| Crystal | Symmetry | System | Theory | Remark | γ [mJ/(mol K²)] |
|---|---|---|---|---|---|
| MnOsSi$_2$ | P2$_1$ | at 3 GPa | PBEsol+DMFT | - | 11.800 |
| Ti3Si | Pm-3n | - | PBEsol+DMFT | - | 16.680 |
| Ir7Mn2 | P-31m | - | PBEsol+DMFT | not the ground state | 60.669 |
| NiSeO | P213 | - | PBEsol+DMFT | - | 9.543 |
| ordered Be$_2$Zr$_{0.5}$Ti$_{0.5}$ | Immm | - | PBEsol+DMFT | - | 4.062 |
| TiIr | P4/mmm | - | PBEsol+DMFT | - | 5.622 |
| Hf2VC3 | P-3m1 | (10-10) surface, 5.5 Å film | PBEsol+DMFT | - | 5.544 |
| Ta$_3$Mo | P2$_1$/m | - | PBEsol+DMFT | - | 8.936 |
| Nb$_2$Cr$_3$Fe | R$\bar{3}$m | - | PBEsol+DMFT | - | 35.238 |
| Fe$_2$CrCSn | P4/mmm | -1.5% uniaxial strain along [001] | PBEsol+DMFT | - | 96.20 |
| Ti$_2$Te | I4/mmm | - | PBEsol+DMFT | - | 6.573 |
| Y$_2$NiGe$_3$ | P6/mmm | - | PBEsol+DMFT | - | 5.640 |
| Pt$_2$CoAl$_3$ | P4/mmm | +0.75% uniaxial strain along [110] | PBEsol+DMFT | - | 11.622 |
| Mo2RhCu | P4/mmm | - | PBEsol+DMFT | - | 12.560 |
| Hf$_2$Pt$_2$Co$_2$ZnGa | P$\bar{4}$m2 | at 1.5 GPa | PBEsol+DMFT | - | 48.872 |
| β-W-type Nb$_3$In | - | at 3 GPa | PBEsol+DMFT | - | 20.812 |
| TaW3Mo | Fmm2 | - | PBEsol+DMFT | - | 5.190 |
| IrPdGe | P$\bar{6}$2m | - | PBEsol+DMFT | - | 4.074 |
| triiron boride (Fe3B) | I$\bar{4}$2m | -1.2% biaxial strain in the (100) plane | PBEsol+DMFT | - | 41.08 |
| MoWSi4 | P4/nmm | - | PBEsol+DMFT | - | 0.942 |
| TiCoGe | P$\bar{6}$2m | at 10 GPa | PBEsol+DMFT | - | 8.019 |
| Ni$_3$Ag$_2$In | C2 | at 10 GPa | PBEsol+DMFT | - | 14.844 |
| Ta$_3$FeNi | Cmme | - | PBEsol+DMFT | - | 41.265 |
| IrCu$_2$Ni | I4/mmm | -2.4% biaxial strain in the (100) plane, other dimensions held | PBEsol+DMFT | - | 20.464 |
| Ta$_4$MoSi$_3$C$_8$ | P3m1 | - | PBEsol+DMFT | - | 18.00 |
| W$_3$VSi$_2$C$_6$ | P3m1 | - | PBEsol+DMFT | - | 22.85 |
| Co$_8$Al$_3$C | P422 | on the lattice of W8Al3C | PBEsol+DMFT | - | 270.0 |
| Ba2CaCu2Tl2O8 | I4/mmm | +1.6% uniaxial strain along [100] | PBEsol+DMFT | - | 5.17 |
| MgNi | P4/mmm | - | PBEsol+DMFT | - | 3.362 |
| Sr$_2$NbO$_4$ | I4/mmm | +2% uniaxial strain along [110] | PBEsol+DMFT | - | 12.684 |
| NiVO4 | C2/m | +3% uniaxial strain along [010] | PBEsol+DMFT | - | 17.142 |
| ZrPd2In | Fm-3m | - | PBEsol+DMFT | - | 6.532 |